Computed values

| crystal | space group | case | functional | remark | result |
|---|---|---|---|---|---|
| (11-1) ScAl3N4 surface | Cm, #8 | ScAlN2 termination above Al2N2, from the bulk band edges | r2SCAN | - | E_vac − E_CBM 0.03 eV |
| Imm2 SrSi6N8(100) on Pm-3m BaSnO3(100) | - | - | r2SCAN+rVV10 | - | work of separation 2.08 J m-2; shortest distance across the interface 1.65 angstrom; interface dipole Δ 2.19 eV |
| C4H4ILiO5 | P2_1/c, #14 | - | r2SCAN+rVV10 | - | shear modulus 6.6 GPa; Young's modulus 17.7 GPa; Poisson ratio 0.34; density 2.44 g/cc; bulk modulus B 16.6 GPa; universal anisotropy index A^U 9.3 |
| barium oxide (100)/germanium (100) | - | - | r2SCAN+rVV10 | - | shortest distance across the interface 1.98 angstrom; interface dipole Δ -3.67 eV |
| CaCrSi2O6 | C2/c, #15 | - | r2SCAN+U | - | volume 11.5 Å³ per atom |
| AgIn2SbTe2 | Cmc2_1, #36 | substitutional Sr on the Ag site, in the growth that favours it most | r2SCAN+rVV10 with HSE06 band edges | - | midgap formation energy 1.61 eV |
| LiSnF3 | R3m | - | r2SCAN | - | electron band mass 0.57 m0 |
| ZrC5H5Br3 | P-1, #2 | free holes | r2SCAN+SOC | - | maximum PF/τ at 300 K 5.0 ×10¹⁰ W/(m K² s); maximum PF/τ at 600 K 6.8 ×10¹⁰ W/(m K² s); maximum PF/τ at 900 K 6.7 ×10¹⁰ W/(m K² s) |
| Ag2GeSSe2 | Cmc2_1, #36 | -1.2% biaxial strain in the (001) plane | HSE06 | - | computed lowest direct band-gap energy E_dir 1.349 eV; ΔE vs. the undeformed cell 1.782 meV per atom; mean biaxial stress (tension positive) -0.949 GPa |
| ZnMoTeO6 | P2_12_12, #18 | substitutional Al on the Zn site, in the growth that favours it most | r2SCAN+rVV10 with HSE06 band edges | further charges may be stable | E_f(q = +1, EF = E_VBM) -1.94 eV; E_f(q = 0, EF = E_VBM) 1.26 eV |
| Mn3B2O6 | Pnnm, #58 | substitutional S on the O site (site 1 of 2), 1 in 24 | r2SCAN+rVV10 | not the ground state | net magnetic moment of the simulation cell (spin only) 60 Bohr magnetons; maximum spin magnetic moment on a single atom 4.413 Bohr magnetons |
| Na2MgSnSe4 | I-4, #82 | - | r2SCAN+D3(BJ)-ATM | - | electron band mass 0.31 m0 |